Calculated properties

According to r2SCAN+rVV10, triclinic PbAl(OH)₂F₃ in P1̄ has a constant-volume heat capacity at 50 K of 30.6 J/(mol K), a constant-volume heat capacity at 100 K of 64.8 J/(mol K), a constant-volume heat capacity at 200 K of 117.0 J/(mol K), a constant-volume heat capacity at 298 K of 148.5 J/(mol K), a constant-volume heat capacity at 600 K of 187.2 J/(mol K) and a constant-volume heat capacity at 1000 K of 202.5 J/(mol K).

According to r2SCAN, Mg2BN2Cl in Pbca has a constant-volume heat capacity at 50 K of 17.4 J/(mol K), a constant-volume heat capacity at 100 K of 47.4 J/(mol K), a constant-volume heat capacity at 200 K of 87.0 J/(mol K), a constant-volume heat capacity at 298 K of 107.4 J/(mol K), a constant-volume heat capacity at 600 K of 132.0 J/(mol K) and a constant-volume heat capacity at 1000 K of 141.6 J/(mol K).